DFT results

Formula; Space group; Theory; Remark; Result
CoIBr; I212121; PBE0; -; total magnetic moment 0.00 μB/formula unit
In2PS; P2/m; DFT-r2SCAN; -; total magnetic moment 0.00 μB/formula unit
triclinic C3H7O3Br; P1, #1; r2SCAN+D4; -; net moment 0.00 μB/formula unit
monoclinic Ag4Ga3Rh(SO4)8; C2/m, #12; r2SCANh; -; net moment 0.00 μB/formula unit
monoclinic caesium fluorochromate; Cc, #9; HSE06+D3; -; total spin moment per formula unit 0.00 μB
orthorhombic Sc2HfO5; Cmcm, #63; DFT-r2SCAN; -; net magnetic moment 0.00 μB per formula unit
Ca2TeSe; R-3m; r2SCAN+rVV10; -; net moment 0.00 μB/formula unit
orthorhombic Mn3ReAu4Ga8; Fmm2, #42; DFT-PBEsol; another spin order may be lower; total magnetic moment per formula unit 8.08 μ_B